Simulation summary

Calculations on monoclinic NiRhCm$_{2}$O$_{6}$ (P2$_{1}$/c) with r²SCAN+U yield a total magnetization of 15 μB per formula unit, a magnetisation μ$_{0M}$ of 1.48 T and an electron spin polarisation at ε$_{F}$ of 100 %. With r²SCAN, we obtain for orthorhombic Cm$_{3}$ReN$_{6}$ (Cmc2$_{1}$) a total magnetization of 19 μB per formula unit, a magnetisation μ$_{0M}$ of 1.48 T and an electron spin polarisation at ε$_{F}$ of 100 %. Calculations on rhombohedral Fe$_{3}$Cm(BO$_{3}$)$_{4}$ (R32) with r²SCAN+U yield a total magnetization of 0.00 μB per formula unit. Calculations on monoclinic CsCm$_{2}$F$_{8}$ (C2/m) with r²SCAN yield a total magnetization of 13 μB per formula unit, a magnetisation μ$_{0M}$ of 0.85 T and an electron spin polarisation at ε$_{F}$ of 100 %.